First-principles data

Mn<sub>2</sub>CuNaO<sub>6</sub> (space group #193) | r²SCAN+rVV10 | crystal density 4.13 g/cc | ΔE vs. competing phases 22 meV atom⁻¹ | cohesive energy 4.65 eV per atom
lambda-Ta<sub>2</sub>O<sub>5</sub> | r²SCAN, of the electrons alone, at long wavelengths | refractive index (RI) 2.306 | Δn 0.326; vs experiment: Ta2O5 (phase not stated): refractive index = 2.24 (single crystal, at 514.5 nm)
RuMo<sub>2</sub>B<sub>2</sub> (space group #127) | a learned potential, which relaxed it where DFT didn't | average atomic volume at the MLIP-relaxed geometry 10.95 A^3/atom | ΔE<sub>f</sub> (MLIP-only relaxation) -0.304 eV per atom | distance to the convex hull for the structure optimised solely with a machine-learnt potential 88 meV atom⁻¹
Hg<sub>5</sub>Cs<sub>2</sub>Br<sub>2</sub>Cl<sub>10</sub> (space group #12) | r²SCAN | crystal density 4.92 g/cc | ΔE vs. competing phases 8 meV atom⁻¹ | cohesive energy 2.11 eV per atom
AuCuS (space group #63) | r²SCAN | formation energy per atom -0.1 eV per atom
LaTeBr (space group #59) | r²SCAN+D4 (remark: without LO-TO splitting) | highest Γ-point phonon frequency 160 1/cm
cubic BAs, (001)-plane biaxial strain: +3%, cell clamped out of plane | HSE | calculated band-gap energy 1.5 eV; vs experiment: unstrained BAs (cubic, F-43m): band gap = 1.81 eV
CeLaSi<sub>2</sub> (space group #26) | r²SCAN | crystal density 5.52 g/cc | ΔE vs. competing phases 11 meV atom⁻¹ | cohesive energy 5.08 eV per atom | DOS at the Fermi level 0.84 per eV per atom